Li2TlCl3 in Immm, No. 71 was studied in DFT (PBEsol), where its cell volume per atom equals 21.7 A^3/atom.
Within r2SCAN meta-GGA, InGa3N4 in P-4m2, No. 115 is found to have a cell volume per atom of 12.3 A^3/atom.
Within r2SCAN meta-GGA, Sc9Ti3Mo8Ge4Si12 in Pm, No. 6 is found to have a cell volume per atom of 16.1 A^3/atom.
Within HSE06 hybrid DFT, Cu2CdGeTe2S2 in C2 is found to have a cell volume per atom of 24.2 A^3/atom.
Within r2SCAN meta-GGA, MnCoGa in P-3m1, No. 164 is found to have a cell volume per atom of 12.7 A^3/atom.
Tb6AuSb5 in C2/m, No. 12 was studied in r2SCAN meta-GGA, where its cell volume per atom equals 29.3 A^3/atom.
Within DFT (PBEsol), CoFe7 in Fm-3m, No. 225 (remark: doubtful) is found to have a cell volume per atom of 10.0 A^3/atom.
Within r²SCAN+rVV10, CsNpSiS4 in P-1, No. 2 is found to have a cell volume per atom of 27.1 A^3/atom.